Calculated properties

FeP3O11 (C2/c, no. 15), T/K = 300 by r2SCAN+U => median speed (heat carriers along the worst direction) 1.5 km/s, median lifetime (heat carriers along the worst direction) 5.4 ps